Calculated properties

Mg(NO3)2 [Pa-3], holes
functional: HSE06 + SOC
remark: The holes are so heavy that they may hop rather than move in bands, which the calculation assumes
peak τ-scaled power factor σS²/τ at room temperature: 4.3 ×10¹⁰ W/(m K² s)
peak τ-scaled power factor σS²/τ at 600 K: 5.9 ×10¹⁰ W/(m K² s)
peak τ-scaled power factor σS²/τ at 900 K: 6.7 ×10¹⁰ W/(m K² s)

RbVO2(SO4)·3H2O [P21], CB electrons
functional: r2SCAN + SOC
remark: The electrons are so heavy that they may hop rather than move in bands, which the calculation assumes
peak τ-scaled power factor σS²/τ at room temperature: 13 ×10¹⁰ W/(m K² s)
peak τ-scaled power factor σS²/τ at 600 K: 15 ×10¹⁰ W/(m K² s)
peak τ-scaled power factor σS²/τ at 900 K: 13 ×10¹⁰ W/(m K² s)

fergusonite HoNbO4, CB electrons
functional: HSE06
peak τ-scaled power factor σS²/τ at room temperature: 17 ×10¹⁰ W/(m K² s)
peak τ-scaled power factor σS²/τ at 600 K: 37 ×10¹⁰ W/(m K² s)
peak τ-scaled power factor σS²/τ at 900 K: 44 ×10¹⁰ W/(m K² s)

La3SnO6 [Cmc21], holes
functional: HSE06 + SOC
peak τ-scaled power factor σS²/τ at 600 K: 0.27 ×10¹⁰ W/(m K² s)
peak τ-scaled power factor σS²/τ at 900 K: 0.088 ×10¹⁰ W/(m K² s)

zinc-blende GeSi, holes in the valence band
functional: HSE06 + SOC
peak τ-scaled power factor σS²/τ at room temperature: 9.4 ×10¹⁰ W/(m K² s)
peak τ-scaled power factor σS²/τ at 600 K: 33 ×10¹⁰ W/(m K² s)
peak τ-scaled power factor σS²/τ at 900 K: 64 ×10¹⁰ W/(m K² s)

InGaS3 [Cmc21], electrons
functional: r2SCAN + SOC
peak τ-scaled power factor σS²/τ at room temperature: 7.7 ×10¹⁰ W/(m K² s)
peak τ-scaled power factor σS²/τ at 600 K: 21 ×10¹⁰ W/(m K² s)
peak τ-scaled power factor σS²/τ at 900 K: 36 ×10¹⁰ W/(m K² s)

Bi2Te2S [P21/m], holes
functional: r2SCAN + SOC
remark: The undoped crystal's own electrons and holes change the coefficient by 10 μV/K or more up to 10¹⁹ per cm³ at 300 K, up to 10²⁰ at 600 K and up to 10²¹ at 900 K, and the second set's often at heavier doping and lower temperature too. Those values, of which some even have their sign reversed, hang on the gap, and on giving electrons and holes the same relaxation time. r2SCAN usually makes a gap too narrow. HSE06 gives these bands a gap of 0.18 eV
peak τ-scaled power factor σS²/τ at room temperature: 17 ×10¹⁰ W/(m K² s)
peak τ-scaled power factor σS²/τ at 600 K: 24 ×10¹⁰ W/(m K² s)
peak τ-scaled power factor σS²/τ at 900 K: 25 ×10¹⁰ W/(m K² s)

NbO2 [P21/c], CB electrons
functional: HSE06 + SOC
peak τ-scaled power factor σS²/τ at room temperature: 18 ×10¹⁰ W/(m K² s)
peak τ-scaled power factor σS²/τ at 600 K: 28 ×10¹⁰ W/(m K² s)
peak τ-scaled power factor σS²/τ at 900 K: 35 ×10¹⁰ W/(m K² s)

BaCuScSe3 [Cmcm], CB electrons
functional: HSE06 + SOC
peak τ-scaled power factor σS²/τ at room temperature: 3.8 ×10¹⁰ W/(m K² s)
peak τ-scaled power factor σS²/τ at 600 K: 10 ×10¹⁰ W/(m K² s)
peak τ-scaled power factor σS²/τ at 900 K: 19 ×10¹⁰ W/(m K² s)

BaHBr [P4/nmm], electrons
functional: HSE06 + SOC
peak τ-scaled power factor σS²/τ at room temperature: 3.1 ×10¹⁰ W/(m K² s)
peak τ-scaled power factor σS²/τ at 600 K: 8.8 ×10¹⁰ W/(m K² s)
peak τ-scaled power factor σS²/τ at 900 K: 16 ×10¹⁰ W/(m K² s)

Na2Cu4S3 [C2/m], CB electrons
functional: r2SCAN + SOC
remark: The undoped crystal's own electrons and holes change the coefficient by 10 μV/K or more up to 10¹⁸ per cm³ at 300 K, up to 10²⁰ at 600 K and up to 10²⁰ at 900 K, and the second set's often at heavier doping and lower temperature too. Those values, of which some even have their sign reversed, hang on the gap, and on giving electrons and holes the same relaxation time. r2SCAN usually makes a gap too narrow. HSE06 gives these bands a gap of 0.78 eV
peak τ-scaled power factor σS²/τ at room temperature: 2.8 ×10¹⁰ W/(m K² s)
peak τ-scaled power factor σS²/τ at 600 K: 9.4 ×10¹⁰ W/(m K² s)
peak τ-scaled power factor σS²/τ at 900 K: 14 ×10¹⁰ W/(m K² s)

MgZn2N2 [P-3m1], CB electrons
functional: HSE06 + SOC
peak τ-scaled power factor σS²/τ at room temperature: 1.5 ×10¹⁰ W/(m K² s)
peak τ-scaled power factor σS²/τ at 600 K: 4.2 ×10¹⁰ W/(m K² s)
peak τ-scaled power factor σS²/τ at 900 K: 7.6 ×10¹⁰ W/(m K² s)